amorphous Ge85Al10La5 oxide by r²SCAN+rVV10 (remark: a learned potential made the glass; this method failed its lab check; its conductivities tend to be low) → Allen–Feldman thermal conductivity κ_AF at T = 100 K 0.368 W m-1 K-1, Allen–Feldman thermal conductivity κ_AF at T = 150 K 0.469 W m-1 K-1, Allen–Feldman thermal conductivity κ_AF at T = 200 K 0.531 W m-1 K-1, Allen–Feldman thermal conductivity κ_AF at T = 250 K 0.573 W m-1 K-1, Allen–Feldman thermal conductivity κ_AF at T = 400 K 0.645 W m-1 K-1, Allen–Feldman thermal conductivity κ_AF at T = 500 K 0.670 W m-1 K-1
non-crystalline Ge-Se-As (34 at.% Se and 24 at.% As, balance Ge) by r²SCAN+rVV10 (remark: a learned potential made the glass; this method failed its lab check; its conductivities tend to be low) → Allen–Feldman thermal conductivity κ_AF at T = 600 K 0.214 W m-1 K-1
non-crystalline silicon lanthanum barium potassium oxide (Si0.75La0.11Ba0.08K0.06O1.775) by r²SCAN+rVV10 (remark: a learned potential made the glass; this method failed its lab check; its conductivities tend to be low) → Allen–Feldman thermal conductivity κ_AF at T = 600 K 0.823 W m-1 K-1
non-crystalline Hf25.6Si9O58.3N7.2 by r²SCAN+rVV10 (remark: a learned potential made the glass; this method failed its lab check; its conductivities tend to be low) → Allen–Feldman thermal conductivity κ_AF at T = 600 K 0.817 W m-1 K-1